First-principles data

Task: estimate the DFT (PBE) result for monoclinic ordered CdSe₀.₃₇₅Te₀.₆₂₅ (Pm, #6) (-2.4% uniaxial deformation along [010]).
Answer: volume 33.7 Å³/atom

Task: estimate the SevenNet-0 (machine-learned potential) result for HfNbN2 (P-6m2).
Answer: lowest optical phonon at the zone centre (negative if imaginary) 127.0 cm⁻¹

Task: estimate the hybrid DFT (HSE06) result for monoclinic Cs₂SiTe₃ (C2/m, #12).
Answer: calculated least direct gap 1.95 eV

Q: What does rev-vdW-DF2 give for tetragonal Ba₃HgTe₂F₄ (I-4m2, #119)?
A: The net moment is 0.00 μB/atom.

Task: estimate the DFT (r2SCAN) result for Ca2PtAu (Amm2).
Answer: density 8.20 g/cm³, cohesive energy 4.24 eV/atom and states at Fermi level 0.34 per eV per atom

Task: estimate the DFT (PBEsol) result for marcasite-type RuAs2 (Pnnm).
Answer: longest distance from As to its first shell of neighbours 2.498 Å

Task: estimate the DFT (r2SCAN) result for hexagonal W₂B₇ (P6₃/mmc, #194).
Answer: volume 8.5 Å³/atom

Task: estimate the PBEsol on HSE06 bands with spin–orbit coupling result for tetragonal ordered AlAs₀.₅Sb₀.₅ (P-4m2, #115) (remark: doubtful).
Answer: hole mobility at 300 K (mean over directions) 490.5 cm²/(V s), hole mobility at 300 K (in the basal plane) 555.4 cm²/(V s), hole mobility at 300 K (along c) 360.7 cm²/(V s), hole mobility at 300 K (in the strained plane, on average) 555.4 cm²/(V s) and hole mobility at 300 K (normal to the strained plane) 360.7 cm²/(V s)

Q: What does r²SCAN+U give for tetragonal Ca₃Mn₂Si₃O₁₂ (I4₁/a, #88)?
A: The net moment is 0.00 μB/atom.

Q: What does r²SCAN+rVV10 give for AgSH (R3m)?
A: The volume is 16.4 Å³/atom.

Q: What does DFT (PBE) give for tetragonal AlIn₂P₂As (I-4m2, #119)?
A: The mean electron mass is 0.07 m_e.

Task: estimate the DFT (r2SCAN) result for the (10-13) surface plane of hexagonal ScAuGe (P6₃mc, #186).
Answer: surface energy 1.30 J/m2

As measured, MoB2 (hexagonal, P6/mmm) at ambient pressure has a band gap of 0 eV (metallic, no gap).
Q: What does DFT (r2SCAN) give for α-MoB2 (P6/mmm) (at 5 GPa)?
A: The calculated band gap is 0.00 eV.

Task: estimate the DFT (PBEsol) result for alpha-Ga₂O₃ (P = 3 GPa).
Answer: change in volume -1.323 %

Q: What does DFT (PBEsol) give for Al3P2As (P3m1)?
A: The volume is 21.3 Å³/atom.

Task: estimate the PBE force theorem result for LuMn4Si2 (P42/mnm) (transition: Néel).
Answer: Curie-Weiss temperature by the force theorem -573 K